Calculated properties

InMgYCl₆ (space group P-31c, trigonal) by r2SCAN+rVV10 -> mean atoms-in-molecules (AIM) charge on Y 2.18 e, mean atoms-in-molecules (AIM) charge on Mg 1.74 e, mean atoms-in-molecules (AIM) charge on In 0.85 e, mean atoms-in-molecules (AIM) charge on Cl -0.80 e
RbSr2IO6 (space group P21/c) by r²SCAN -> mean atoms-in-molecules (AIM) charge on Rb 0.85 e, mean atoms-in-molecules (AIM) charge on Sr 1.65 e, mean atoms-in-molecules (AIM) charge on I 3.63 e, mean atoms-in-molecules (AIM) charge on O -1.30 e
Ca5Zn (space group P4/mmm) by r²SCAN -> mean atoms-in-molecules (AIM) charge on Ca 0.41 e, mean atoms-in-molecules (AIM) charge on Zn -2.05 e
Li₆SeO₆ (space group R-3, rhombohedral) by r²SCAN -> mean atoms-in-molecules (AIM) charge on Li 0.89 e, mean atoms-in-molecules (AIM) charge on Se 2.85 e, mean atoms-in-molecules (AIM) charge on O -1.37 e
RbSnCl3 (space group Pnma) by r2SCAN+rVV10 -> mean atoms-in-molecules (AIM) charge on Rb 0.87 e, mean atoms-in-molecules (AIM) charge on Sn 1.29 e, mean atoms-in-molecules (AIM) charge on Cl -0.72 e
Cu₂Pd₄Ti₃ (space group C2/c, monoclinic) by r²SCAN -> mean atoms-in-molecules (AIM) charge on Ti 1.48 e, mean atoms-in-molecules (AIM) charge on Pd -0.88 e, mean atoms-in-molecules (AIM) charge on Cu -0.46 e
SnCaN₂ (space group I-42d, tetragonal) by r²SCAN -> mean atoms-in-molecules (AIM) charge on Ca 1.51 e, mean atoms-in-molecules (AIM) charge on Sn 1.94 e, mean atoms-in-molecules (AIM) charge on N -1.72 e
C4H7O2N (space group P21) by r2SCAN+rVV10 -> mean atoms-in-molecules (AIM) charge on C 0.55 e, mean atoms-in-molecules (AIM) charge on H 0.21 e, mean atoms-in-molecules (AIM) charge on O -1.29 e, mean atoms-in-molecules (AIM) charge on N -1.13 e
C₁₀H₁₀ClNO (space group P2₁, monoclinic) by r2SCAN+rVV10 -> mean atoms-in-molecules (AIM) charge on C 0.18 e, mean atoms-in-molecules (AIM) charge on H 0.15 e, mean atoms-in-molecules (AIM) charge on O -1.21 e, mean atoms-in-molecules (AIM) charge on N -1.31 e, mean atoms-in-molecules (AIM) charge on Cl -0.77 e
Cu₅Pd₇La (space group Imm2, orthorhombic) by r²SCAN -> mean atoms-in-molecules (AIM) charge on La 1.64 e, mean atoms-in-molecules (AIM) charge on Pd -0.30 e, mean atoms-in-molecules (AIM) charge on Cu 0.10 e
NiCoNb₄ (space group I422, tetragonal) by r²SCAN -> mean atoms-in-molecules (AIM) charge on Nb 0.59 e, mean atoms-in-molecules (AIM) charge on Co -1.15 e, mean atoms-in-molecules (AIM) charge on Ni -1.21 e
Y2Ni3RhP4 (space group P-4m2) by r²SCAN -> mean atoms-in-molecules (AIM) charge on Y 1.77 e, mean atoms-in-molecules (AIM) charge on Ni -0.11 e, mean atoms-in-molecules (AIM) charge on Rh -0.48 e, mean atoms-in-molecules (AIM) charge on P -0.69 e